DFT results

Boltzmann equation in r2SCAN+rVV10 gives CdIn<sub>4</sub>P<sub>4</sub>Se (R3m) (temperature: 300) an average lattice thermal conductivity at room temperature (r2SCAN+rVV10) of 12.5 W/(m·K), a 300 K lattice thermal conductivity (LTC) in the lowest-κ direction from r2SCAN Boltzmann transport calculations of 8.35 W/(m·K), a highest-to-lowest directional ratio of lattice thermal conductivity κ<sub>l</sub> at room temperature obtained by solving the BTE with r2SCAN force constants of 1.75, an average phonon linewidth-to-frequency ratio at room temperature from the Boltzmann transport equation with r2SCAN of 0.79 % and an off-diagonal fraction κ<sub>OD</sub>/κ<sub>L</sub> at room temperature (BTE, r2SCAN) of 0.62 %.